{"compound": "Sc2PBi", "space_group": "P63/mmc", "method": "PBEsol", "volume of the unit cell [Å³]": 173.2, "number of atoms in the cell": 8}
{"compound": "RbAgPbF6", "space_group": "P312", "method": "PBEsol", "volume of the unit cell (Z = 1) [Å³]": 184.9}
{"compound": "PbZn4SSe4", "space_group": "R3m", "method": "HSE12s", "volume of the unit cell (hexagonal axes) [Å³]": 750.2, "number of formula units Z": 3}
{"compound": "HfSnS4", "space_group": "Imma", "method": "PBEsol", "volume of the unit cell (Z = 4) [Å³]": 546.4}
{"compound": "pyrochlore Ho2V2O7", "method": "r2SCAN", "volume of the unit cell [Å³]": 987.4, "number of atoms in the cell": 88}
{"compound": "SrLa2Se3", "space_group": "P-3m1", "method": "HSE06", "volume of the unit cell [Å³]": 173.7, "number of formula units Z": 1}
{"compound": "Al2SiO5", "space_group": "Cmcm", "method": "PBE+D3", "volume of the unit cell (Z = 4) [Å³]": 299.7}
{"compound": "V2Ta3C5", "space_group": "C2/m", "method": "PET-MAD-S 1.6 (machine-learned potential)", "volume of the unit cell (20 atoms) [Å³]": 206.5, "volume per atom [Å³]": 10.33}
{"compound": "TiGe3O8", "space_group": "C2/m", "method": "r2SCAN", "volume of the unit cell (24 atoms) [Å³]": 231.2, "volume per atom [Å³]": 9.635}
{"compound": "ZnCCo3", "space_group": "Pm-3m", "method": "SevenNet-0 (machine-learned potential)", "volume of the unit cell [Å³]": 52.28, "number of atoms in the cell": 5, "volume per atom [Å³]": 10.46}
{"compound": "Nb3WMo2", "space_group": "Cm", "method": "PBEsol", "volume of the unit cell [Å³]": 196.3, "number of formula units Z": 2}
{"compound": "La4MnFe3Si4", "space_group": "I-42m", "method": "PBEsol", "volume of the unit cell (Z = 2) [Å³]": 463.5}
{"compound": "GeHf2SiSb2", "space_group": "P-4m2", "method": "WC", "volume of the unit cell [Å³]": 120.9, "number of formula units Z": 1}
{"compound": "CaMgScAg3", "space_group": "I4/mmm", "method": "HSE06", "volume of the unit cell [Å³]": 519.7, "number of formula units Z": 4}
{"compound": "La2Bi", "space_group": "I4/mmm", "method": "PBE", "volume of the unit cell (Z = 4) [Å³]": 413.4, "volume per atom [Å³]": 34.45}
{"compound": "KAgMnF4", "space_group": "P4/mmm", "method": "PBE+U", "volume of the unit cell [Å³]": 229.3, "number of formula units Z": 2}
{"compound": "zinc-blende CdSe", "space_group": "F-43m", "method": "CHGNet 0.3.0 (machine-learned potential)", "volume of the unit cell (Z = 4) [Å³]": 239.0, "volume per atom [Å³]": 29.88}
{"compound": "TaMoTe", "space_group": "P4/nmm", "method": "optB86b-vdW", "volume of the unit cell (6 atoms) [Å³]": 124.0}
{"compound": "BaGaBO3F2", "space_group": "P-62c", "method": "r2SCAN", "volume of the unit cell (Z = 2) [Å³]": 198.6}
{"compound": "VF3", "space_group": "R-3c", "method": "LDA", "volume of the unit cell (hexagonal axes) [Å³]": 264.2, "number of atoms in the cell": 24}
{"compound": "Ca3BPO3", "space_group": "P6_3/mmc", "method": "PBE", "volume of the unit cell (16 atoms) [Å³]": 270.0}
{"compound": "monoclinic RhBi2", "method": "PBEsol", "volume of the unit cell (12 atoms) [Å³]": 290.2}
{"compound": "AuInSe2", "space_group": "P3m1", "method": "PBEsol", "volume of the unit cell (4 atoms) [Å³]": 110.8, "volume per atom [Å³]": 27.71}
{"compound": "Hg4SeTe3", "space_group": "Pmm2", "method": "PET-OMat-S (machine-learned potential)", "volume of the unit cell (8 atoms) [Å³]": 282.7}